Calculated properties

crystal  symmetry  method  result
cubic MgSe2(100) with a cubic RuSi(100) overlayer  -  r2SCAN+rVV10  work of separation 1.57 J/m²; shortest distance across 2.40 Å; interface dipole 0.06 eV
Li3(TeO3)(OH)  P2_1/m, No. 11  r2SCAN+rVV10  energy above hull 0.0 meV/atom; cohesive energy 4.11 eV/atom; density 3.48 g/cm³; formation energy with spin-orbit coupling -1.756 eV/atom
CeAuGe  P6_3mc, No. 186  DFT (r2SCAN)  electrons per atom (filled shells, Ce 5d) 2.0; band centre from the Fermi level (filled shells, Ce 5d) -3.08 eV; electrons per atom (filled shells, Ce 4f) 1.2; band centre from the Fermi level (filled shells, Ce 4f) -0.55 eV; electrons per atom (filled shells, Au 5d) 9.5; band centre from the Fermi level (filled shells, Au 5d) -5.43 eV
TlZnVF6  Imma, No. 74  r2SCAN+U  field gradient Vzz (V) -8.61 ×10²¹ V/m²; field gradient's asymmetry (V) 0.37; quadrupole coupling size (V) 10.8 MHz; highest NQR line (V) 2.29 MHz